Simulation summary

- AgGaPoSe (I212121, No. 24): r²SCAN+rVV10 DOS(EF) (with SOC) 0.007 per eV per atom
- AuInSb2 (P2/m, No. 10): r²SCAN+rVV10 DOS(EF) (with SOC) 0.45 per eV per atom
- YIrInGa4 (P4/mmm, No. 123): r2SCAN DOS(EF) (with SOC) 0.25 per eV per atom
- MnAuInTe3 (Pnma): r²SCAN+rVV10 DOS(EF) (with SOC) 0.28 per eV per atom
- Ba4Hg3In (I4/mmm): r2SCAN DOS(EF) (with SOC) 0.71 per eV per atom
- SrPt2Be2 (Fddd, No. 70): r2SCAN DOS(EF) (with SOC) 0.08 per eV per atom
- MnTa3Se8 (Imm2, No. 44): r²SCAN+rVV10 DOS(EF) (with SOC) 0.37 per eV per atom
- Y3Ag4SnS8 (R-3m, No. 166): r2SCAN DOS(EF) (with SOC) 0.09 per eV per atom